Simulation summary

Calculations on the AsCaCu(0001) surface in P6$_3$/mmc with r2SCAN+rVV10 yield a surface energy of 1.27 J m⁻². With HSE06, we obtain for the (100) surface of Ba3Al2Sn2 in Immm (9.1 Å film) (remark: doubtful: it includes the strain energy of another functional's geometry) a surface energy of 0.75 J m⁻². Calculations on the NdSnZn(10$\bar{1}$4) surface in P6$_3$/mmc (outermost layer Zn, subsurface Sn) with r2SCAN yield a surface energy of 1.10 J m⁻². With r2SCAN+rVV10, we obtain for the rhombohedral Bi(01$\bar{1}$5) surface a surface energy of 0.44 J m⁻². As measured, Bi (phase not stated) has a mean surface energy of 0.55 J/m² (523 K). With SevenNet-0 (machine-learned potential), we obtain for the (11-20) surface of PtPdNi2 in R3m (5.3 Å film) a surface energy of 1.88 J m⁻². With r2SCAN, we obtain for the Ir$_{13}$Ni$_3$(111) surface in Amm2 a surface energy of 2.59 J m⁻². Calculations on the marcasite-type NiSe$_2$(100) surface (outermost layer half a layer of Ni, subsurface Se) with r2SCAN yield a surface energy of 0.54 J m⁻². With r2SCAN+D4, we obtain for the Ge$_2$Te$_3$(01$\bar{1}$) surface in P1 a surface energy of 0.21 J m⁻². With r2SCAN, we obtain for the InMg$_2$(10$\bar{1}$0) surface in P$\bar{6}$2m (outermost layer Mg, subsurface In, Mg and InMg2) a surface energy of 0.66 J m⁻². Calculations on the Ba$_8$Hf$_3$O$_{24}$Sb$_4$(111) surface in Cmmm with r2SCAN yield a surface energy of 1.15 J m⁻². Calculations on the Ir$_5$MgMo$_4$(110) surface in P4/mmm (7.8 Å film) with r2SCAN+rVV10 yield a surface energy of 3.44 J m⁻². Calculations on the Co$_2$ScSi$_2$Zr(101) surface in P2$_1$/m with r2SCAN yield a surface energy of 1.77 J m⁻². With HSE06, we obtain for the GaHgSbTe(11$\bar{2}$0) surface in R3m (4.4 Å film) (remark: doubtful: it includes the strain energy of another functional's geometry) a surface energy of 0.22 J m⁻². Calculations on the O$_6$Pb$_2$TcTi(011) surface in C2/m with r2SCAN yield a surface energy of 0.88 J m⁻². With r2SCAN, we obtain for the (101) surface of CuGa2AsTe2 in I-4m2 (remark: may be polar) a surface energy of 0.54 J m⁻². Calculations on the OSc$_3$Zn(111) surface in Pm$\bar{3}$m (outermost layer half a layer of O, subsurface Sc$_3$Zn) with r2SCAN yield a surface energy of 1.56 J m⁻². Calculations on the CoRu(001) surface in Pmma (outermost layer Co, subsurface Ru) with r2SCAN yield a surface energy of 2.59 J m⁻². With r2SCAN, we obtain for the NO$_2$ScSi(012) surface in Pna2$_1$ a surface energy of 1.28 J m⁻². Calculations on the (001) surface of stannite Cu2ZnSiTe4 in I-42m with r2SCAN yield a surface energy of 0.38 J m⁻². With r2SCAN+rVV10, we obtain for the Au$_3$SbSn$_2$(20$\bar{2}$1) surface in P6$_3$/mmc a surface energy of 0.78 J m⁻². Calculations on the Cu$_2$MoTi$_3$(110) surface in P4/mmm (4.4 Å film) with HSE06 (remark: doubtful: it includes the strain energy of another functional's geometry) yield a surface energy of 2.02 J m⁻². With r2SCAN+SOC, we obtain for the BaCu$_2$P$_4$(010) surface in Fddd (7.5 Å film) (remark: doubtful: it includes the strain energy of another functional's geometry) a surface energy of 0.79 J m⁻². With r2SCAN, we obtain for the wurtz-stannite Cu$_2$MgSe$_4$Si(120) surface (outermost layer CuSe, subsurface MgSe and Se) a surface energy of 0.27 J m⁻². With r2SCAN+rVV10, we obtain for the B$_4$TbY(11$\bar{2}$3) surface in P6/mmm a surface energy of 2.20 J m⁻².